Simulation summary

1. K2Ce2InS6 (C2/m): r2SCAN+rVV10 magnetisation 0.038 T, spin polarisation at Fermi level 100 %
2. BiAsO4 (#141): DFT-r2SCAN energy above hull 17 meV/atom, cohesive energy 4.16 eV/atom, density 6.76 g/cm³, formation energy with spin-orbit coupling -1.314 eV/atom [lab value: BiAsO4 (phase not stated): density 7.14 g/cm³, formation enthalpy -795.21 kJ/mol (298.15 K)]
3. Bi5FeTi3O15 (#4): r2SCAN+U energy of formation -2.15 eV per atom
4. BaRh3Ga2 (#191): DFT-r2SCAN absorption of a small sphere in water (400 to 700 nm) 23 μm²/μm³, absorption of a small sphere in water (700 to 1350 nm) 5.6 μm²/μm³
5. BaCa2MgPd (#123): DFT-r2SCAN resistivity times mean free path along worst axis 29.7 ×10⁻¹⁶ Ω m², spin polarisation of current 6 %
6. CuBr (#194): DFT-r2SCAN density 5.35 g/cm³ [lab value: CuBr (γ, F-43m): density 5.132 g/cm³ (289 K, pycnometry)]
7. K2NpO2Br4 (#12): DFT-HSE06 sizes of the largest moments within atomic spheres (Np) 0.81 μB
8. Sc5HfCu6 (#65): DFT-r2SCAN resistivity times mean free path along worst axis 15.2 ×10⁻¹⁶ Ω m²
9. Cu2In6O5Br5 (#59): DFT-r2SCAN lowest plasma frequency of any direction 0.20 eV, highest plasma frequency of any direction 3.21 eV, plasma frequency along a 3.20 eV, plasma frequency along b 3.21 eV, plasma frequency along c 0.20 eV, root-mean-square Fermi velocity 8.71 10⁵ m/s
10. B4P3Bi (#38): DFT-PBEsol (remark: without LO-TO splitting) top optical phonon 797 cm⁻¹
11. TaNbCo2Sn2 (Pm): r2SCAN shifted to the HSE06 gap theoretical onset above band gap 0.43 eV, onset of direct absorption at 10 per μm 2.12 eV, direct absorption at 589 nm 9.1 per μm, efficiency of an ideal solar cell 0.5 μm thick by direct absorption 18.7 %
12. CsHg2PuCl8 (P-1): r2SCAN+rVV10 shifted to the HSE06 gap onset of direct absorption at 1 per μm 3.10 eV, theoretical onset above band gap 0.27 eV, onset of direct absorption at 10 per μm 5.41 eV, direct absorption at 589 nm 0.00 per μm, efficiency of an ideal solar cell 0.5 μm thick by direct absorption 3.0 %
13. ZnGaAlO4 (#74): DFT-PBEsol energy of formation -2.31 eV per atom
14. ordered Hf0.5Zr0.5O2 (#7), hafnium-site magnesium neighboring zirconium-site yttrium (MgHf–YZr), ordered alloy phase: PBE0 (remark: the host may rearrange around Mg_Hf–Y_Zr(+1); the host may rearrange around Mg_Hf–Y_Zr(0)) transition level above valence band (+1/0) 1.00 eV
15. NaErMgCl6 (#163): DFT-HSE06 (remark: 4f levels left out) theoretical least direct gap 6.70 eV
16. La3GaO6 (#36): r2SCAN shifted to the HSE06 gap onset of direct absorption at 1 per μm 5.72 eV, theoretical onset above band gap 0.24 eV, onset of direct absorption at 10 per μm 6.30 eV, direct absorption at 589 nm 0.00 per μm, efficiency of an ideal solar cell 0.5 μm thick by direct absorption 0.0 %